Simulation summary

Calculations on CoNiSi [Pnma] with r2SCAN + SOC yield a cobalt orbital moment m$_{orb}$ for S ∥ a of 0.044 Bohr magnetons.

Calculations on B$_6$Nb$_2$Ta$_3$ [Cmmm] with r²SCAN yield a volumetric mass density of 11.20 g/cm^3, an energy relative to competing phases of 11 meV atom⁻¹, a cohesive energy of the solid of 7.53 eV atom⁻¹ and a N(E$_F$) of 0.24 per eV per atom.

Calculations on AlLiN$_2$Sr [P2$_1$/c] with r²SCAN yield a volume of 13 Å3/atom.

Calculations on electron carriers in CaLa$_2$O$_6$Pd [P2$_1$/c] with HSE06 + SOC yield a Seebeck coefficient α for a doping density of 1e+18/cm³ at 900 K of -824 uV/K, a Seebeck coefficient α for a doping density of 1e+19/cm³ at 900 K of -626 uV/K, a Seebeck coefficient α for a doping density of 1e+20/cm³ at 900 K of -428 uV/K and a Seebeck coefficient α for a doping density of 1e+21/cm³ at 900 K of -232 uV/K.

With r²SCAN, we obtain for Al$_3$FeGe$_2$Sc$_3$ [P$\bar{6}$2m] a shear modulus G of 83.4 GPa, a Young's modulus of elasticity of 197 GPa, a Poisson ratio of 0.18, a volumetric mass density of 4.53 g/cm^3, a bulk modulus of 103 GPa and a universal anisotropy index A^U of 0.13.

Calculations on Ba$_2$In$_6$NiRh [R$\bar{3}$m] with r²SCAN yield a mean Bader charge on barium atoms of 1.15 e, a mean Bader charge on nickel atoms of -0.59 e, a mean Bader charge on rhodium atoms of -0.99 e and a mean Bader charge on indium atoms of -0.12 e.

Calculations on a lithium interstitial defect in AgO$_3$P [P2$_1$/c] (at the defect's most favorable μ limit) with r2SCAN with HSE06 band edges (remark: further charges may be stable) yield a defect formation energy E^f for a mid-gap Fermi level of 1.25 eV.

Calculations on an iron interstitial defect in 2H-S$_2$W [P6$_3$/mmc] with DD-RSH-CAM yield a (+1/0) CTL above the VBM of 1.58 eV and a (+1/0) CTL below the CBM of 0.04 eV.

Calculations on AlHfZr [P6$_3$/mmc] with r²SCAN yield an electronic density of states N(E$_F$) with SO coupling of 0.86 per eV per atom and an atomization energy per atom with SOC of 5.41 eV atom⁻¹.

Calculations on ZnIn2CrF6 [I4/mmm] with r2SCAN+U yield a per-atom electron population of the occupied Cr(3d) states of 4.3, an occupied Cr 3d band center relative to the valence band maximum of -1.74 eV, a per-atom electron population of the occupied F(2p) states of 5.7 and an occupied F 2p band center relative to the valence band maximum of -5.76 eV.

Calculations on LiO$_8$ [Cm] with BEEF-vdW yield a density of states within about 0.2 eV of the Fermi energy of 0.406 states/eV per atom.

Calculations on F$_3$SV [P2$_1$/c] with r2SCAN+U yield a bulk modulus divided by modulus of rigidity of 2.53, a longitudinal elastic wave velocity (v$_l$) of 4.61 km s⁻¹, a transverse elastic wave velocity v$_t$ of 2.34 km s⁻¹, an average sound speed v$_{avg}$ of 2.63 km s⁻¹, a Debye characteristic temperature of 319 K and a minimum phonon thermal conductivity of 0.86 W m⁻¹ K⁻¹.

With HSE06, we obtain for B-type Gd$_2$O$_7$Si$_2$ a theoretical E$_{gap}$ of 6.4 eV.

With r2SCAN + SOC, we obtain for AlGeTe [R-3m] (remark: The undoped crystal's own electrons and holes change the coefficient by 10 μV/K or more up to 10¹⁸ per cm³ at 900 K, and the second set's often at heavier doping and lower temperature too. Those values hang on the gap, and on giving electrons and holes the same relaxation time. r2SCAN usually makes a gap too narrow. HSE06 gives these bands a gap of 1.19 eV) an undoped Seebeck coefficient at 600 K in the density-of-states scattering model of -647 uV/K and an undoped Seebeck coefficient at 900 K in the density-of-states scattering model of -376 uV/K.

Calculations on PdPtZnZr [F$\bar{4}$3m] with r²SCAN yield a volume of 16 Å3/atom.

Calculations on the (110) surface of Hf3Pd5 [P4/mmm] with r²SCAN yield a H adsorption energy (r2SCAN) of -0.93 eV, a S adsorption energy (r2SCAN) of -3.02 eV and an E$_{ads}$(H) − E$_{ads}$(S) (r2SCAN) of 2.09 eV.

With r2SCAN+rVV10, we obtain for CoRb$_2$Se$_2$ [Ibam] (300 K) a median group speed of heat-carrying modes in the direction of poorest heat conduction of 1.1 km s⁻¹ and a median lifetime of phonons carrying heat along the worst-conducting direction of 5.0 ps.

With r²SCAN, we obtain for CuNi$_2$Pt$_2$ [Immm] a magnetic moment at the Ni site of 0.89 Bohr magnetons, a magnetic moment at the Pt site of 0.26 Bohr magnetons and a magnetic moment at the Cu site of 0.03 Bohr magnetons.

With r²SCAN, we obtain for Sr3Ga3Al [C2/m] a bulk modulus of 38 GPa.

Calculations on a vacancy on the oxygen sublattice in BaGeO$_6$Te [P$\bar{6}$c2] with r2SCAN with HSE06 band edges (remark: further charges may be stable) yield a ZPL of the conduction-band-to-defect transition (initial charge state +1) of 2.62 eV, a reorganisation energy λ for electron capture by a centre of charge +1 of 1.40 eV, an average phonon energy ⟨ħω⟩ for electron trapping at a defect of charge +1 of 54 meV, a Huang–Rhys factor (lower bound) for electron capture in the +1 charge state of 25.9, a classical ΔE$_b$ for nonradiative electron capture at charge +1 of 0.27 eV and a photoluminescence peak energy for radiative recombination of a conduction-band electron with the defect in charge state +1 of 1.22 eV.

With r2SCAN+rVV10, we obtain for Ba$_2$IrNSb [P4/mmm] a resistivity–mean free path product along the worst axis of 163 ×10⁻¹⁶ Ω m².

Calculations on a cubic FeCo(110)/sillenite-type Bi$_{12}$GeO$_{20}$(110) Schottky contact with r2SCAN+rVV10 with HSE06 band edges (remark: this method failed a lab check: a barrier's change between two metals on one substrate) yield a barrier height Φ$_{Bp}$ of 2.35 eV.

With r²SCAN, we obtain for Ba$_3$In$_2$Zn$_4$ [C2/m] a per-atom electron population of the occupied In(5p) states of 3.3 and an In 5p-band center vs. E$_F$ (occupied states) of -1.63 eV.

With r2SCAN+rVV10, we obtain for Cu$_2$HfSe$_3$ [P2$_1$/m] a rate of change of the band gap with pressure of -31.2 meV/GPa, a theoretical derivative of the band gap with respect to ln V of 0.81 eV, a theoretical hydrostatic deformation potential of the lowest direct gap (dE/d ln V) of 0.63 eV and a bulk modulus of 26.0 GPa.

Calculations on In$_4$TaTi$_5$ [P4/mmm] with r²SCAN yield a ΔH$_f$ of -0.2 eV atom⁻¹.

With MVS, we obtain for Ni2AuIn2 [P3m1] a density of states within about 0.2 eV of the Fermi energy of 0.514 states/eV per atom.

Calculations on Ca$_2$Hf$_3$O$_8$ [C2/m] (600 K) with r²SCAN yield an intragranular κ$_{lat}$ along the a axis (grain size 100 nm) of 2.0 W m⁻¹ K⁻¹, an intragrain lattice thermal conductivity along b for a grain size of 100 nm of 2.8 W m⁻¹ K⁻¹ and an intragranular κ$_{lat}$ along the c axis (grain size 100 nm) of 3.2 W m⁻¹ K⁻¹.

Calculations on the (111) surface of InSn2As [I-42d] with r2SCAN+rVV10 yield a surface energy per unit area of 0.6 J/m2.

With PET-OMat-S (machine-learned potential), we obtain for Ba2HfS2Se2 [I4/mmm] (+2.4% biaxial strain in the (001) plane, other dimensions held) (remark: without LO-TO splitting) a highest optical phonon frequency at Γ of 274 1/cm.

With LDA, we obtain for Mg$_4$SSe$_3$ [R3m] a volume of 31 Å3/atom.

Calculations on ZrIrAuZn [I-4m2] with PET-OMat-S (machine-learned potential) yield a G$_H$ of 42.89 GPa, an isotropic Young's modulus in the Voigt–Reuss–Hill (VRH) scheme of 118.0 GPa, an elastic tensor component C$_{11}$ of 174.9 GPa, an elastic tensor component C$_{12}$ of 152.8 GPa, an elastic tensor component C$_{13}$ of 133.2 GPa and an elastic tensor component C$_{33}$ of 250.1 GPa.

Calculations on Ba$_2$Nb$_5$O$_9$ [P4/mmm] with r²SCAN yield a shear modulus G of 116 GPa and a Young's modulus of elasticity of 289 GPa.